Crystal & Symmetry & Functional & Remark & Result \\
\hline
MnCo$_7$ & #123 & DFT (LDA) & another spin order may be lower & magnetic moment 14.84 μB per formula unit \\
Cu$_3$PSeS$_3$ & #4 & r²SCAN+rVV10 & - & magnetic moment 0.00 μB per formula unit \\
GdPdPb & #189 & DFT (r2SCAN) & - & total spin moment 0.00 μB/formula unit \\
Bi$_2$NiOsO$_8$ & #2 & r²SCAN+U & - & net moment 0.00 μB/formula unit \\
TiCoNi$_2$Ge$_2$ & #99 & DFT (r2SCAN) & doubtful: two programs disagree under PBEsol; another spin order may be lower & magnetic moment 2.98 μB per formula unit \\
Ni$_2$BeSi & #225 & DFT (r2SCAN) & - & magnetic moment per formula unit 0.00 μB \\
CaCo & #194 & DFT (r2SCAN) & - & total magnetic moment per formula unit 0.00 μB \\
La$_3$Mo$_4$O$_{16}$F & #2 & r²SCAN+rVV10 & - & total spin moment per formula unit 0.00 μB \\
ZrRe$_2$Pd$_9$ & #123 & TASK & another spin order may be lower & total spin moment 6.42 μB per formula unit \\
Sc$_6$Se$_2$S$_3$ & #12 & r²SCAN+rVV10 & - & total magnetic moment 0.00 μB/formula unit \\
Hf5Zr2Co2Pd & P4/mbm & DFT (r2SCAN) & - & total magnetic moment 0.00 μB per formula unit \\
double perovskite Sr$_2$GdSbO$_6$ & - & DFT (r2SCAN) & - & total spin moment per formula unit 0.00 μB \\
TiNbO4 & I-4m2 & AM05 & - & net magnetic moment 0.62 μB/formula unit \\
Ni$_8$N & #225 & HSE12s & - & total spin moment 6.88 μB per formula unit \\
CaZn$_2$P$_2$ & #164 & LAK & - & total spin moment 0.00 μB per formula unit \\
Sc$_4$CoPd$_2$ & #166 & DFT (r2SCAN) & - & net moment per formula unit 0.00 μB \\